Simulation summary

According to r2SCAN meta-GGA, In2RuO5 [C2/m] has a magnetic moment of 0.0 μB/atom.
According to r2SCAN shifted to the HSE06 gap, K2Pb(SeO4)2 [R-3m] has an onset of direct absorption at 1 per μm of 5.75 eV, a calculated onset above band gap of 0.45 eV, an onset of direct absorption at 10 per μm of 5.87 eV, a direct absorption at 589 nm of 0.00 per μm and an efficiency of an ideal solar cell 0.5 μm thick by direct absorption of 0.0 %.
At the r2SCAN meta-GGA level, Pd4Pt3In [C2/m] shows a colour CIELAB (L*) of 85, a colour CIELAB (a*) of 1, a colour CIELAB (b*) of 4 and a colour CIELAB (C*) of 4.
At the HSEsol level, KFeAlH6 [P312] (constrained to the KOsAlH6 lattice) shows an electron effective mass of 1.44 m_e.
According to r2SCAN meta-GGA, a Pd3Ge(001) slab [Cmcm] (Pd termination above PdGe) has a tensile surface stress averaged over directions of 0.5 N/m.
At the r2SCAN meta-GGA level, V4CAs2 [Pbam] shows a states at the Fermi level of 0.54 per eV per atom.
According to r2SCAN meta-GGA, Mn3Te4 [C2/m] has a states at the Fermi level per eV per atom of its element (Mn 3d) of 0.15, a states at the Fermi level per eV per atom of its element (Te 5s) of 0.005 and a states at the Fermi level per eV per atom of its element (Te 5p) of 0.55.
According to HSE06 hybrid DFT, the Nb_{Ta} defect in amorphous TaO (atomic ratio Ta:O = 28.6:71.4) (remark: this method failed its lab check; a learned potential made the glass; often metastable) has a standard deviation over sites of the transition level above valence band (-1/-2) of 0.25 eV.
At the r2SCAN with HSE06 band edges level, C on N's site in Ca3AsN [Pnma] shows an emission width at 300 K (hole capture at charge -1) of 0.35 eV.
At the r2SCAN meta-GGA level, SmLuO3 [Pnma] (remark: 4f moments left out) shows a magnetic moment of 0.0 μB/atom.
According to DFT (PBEsol), Pd2AlCu [Pmma] (2/2 superlattice) has a formation energy of -0.6 eV/atom.
According to WC, a Ti2Mo3(100) slab [C2/m] (film thickness 12.7 Å) has a work function of 3.5 eV.
At the r2SCAN meta-GGA level, Pr4C2Cl5 [Immm] shows a colour CIELAB (L*) of 61, a colour CIELAB (a*) of 8, a colour CIELAB (b*) of -7 and a colour CIELAB (C*) of 10.
According to r2SCAN+U, NaMnVCl6 [P-31c] has a magnetisation of 0.38 T.
According to r2SCAN shifted to the HSE06 gap, Li2NpHfO6 [P21/c] has a refractive index at long wavelengths of 2.09, an electronic permittivity of 4.38, a refractive index at 589 nm of 2.15, a birefringence at long wavelengths of 0.020, a birefringence at 589 nm of 0.022 and a Abbe number of 26.
According to r2SCAN meta-GGA, TaGa2 [Cmcm] has a calculated band gap of 0.0 eV.
At the HSE06 hybrid DFT level, Ag2HgGeTe4 [I-4] shows a lattice thermal conductivity in its best direction at 300 K by the Boltzmann equation in HSE06 of 0.80 W/(m K).
At the r2SCAN meta-GGA level, In3VO6 [R-3] shows a volume of 12 Å³/atom.
At the r2SCAN+rVV10 level, orthorhombic Bi2Se3 [Pnma] shows a calculated least direct gap of 1.27 eV and a calculated band gap with spin-orbit coupling of 0.79 eV. As measured, Bi2Se3 (tetradymite, R-3m) has a band gap of 0.27 eV (298 K).
According to r2SCAN meta-GGA, Ni6CuZn5 [Immm] has an interband ε2 (0.5 eV) of 24, an interband ε2 (0.75 eV) of 26, an interband ε2 (1 eV) of 28, an interband ε2 (1.25 eV) of 25, an interband ε2 (1.5 eV) of 22 and an interband ε2 (2 eV) of 14.
At the HSE06 with spin–orbit coupling level, electrons in beta-Y2Si2O7 [C2/m] shows a highest power factor over relaxation time (with a coefficient of at least 100 microvolt per K, 600 K) of 8.2 ×10¹⁰ W/(m K² s) and a highest power factor over relaxation time (with a coefficient of at least 100 microvolt per K, 900 K) of 16 ×10¹⁰ W/(m K² s).
According to r2SCAN meta-GGA, Cr2Ni9Ge [P4/mmm] has a site moments (Cr) of 2.50 μB.
At the r2SCAN meta-GGA level, Y6GeC2Se3 [C2/m] shows a mean Bader charge (Y) of 1.82 e, a mean Bader charge (Ge) of -1.98 e, a mean Bader charge (C) of -2.31 e and a mean Bader charge (Se) of -1.44 e.
According to PET-MAD-S 1.6+D3(BJ) (machine-learned potential), Na2MgSiS4 [I-42m] has a shear modulus (Hill average) of 17.48 GPa, a Young's modulus (Hill average) of 45.46 GPa, an elastic constant C11 of 56.58 GPa, an elastic constant C12 of 25.27 GPa, an elastic constant C13 of 16.99 GPa and an elastic constant C33 of 123.2 GPa.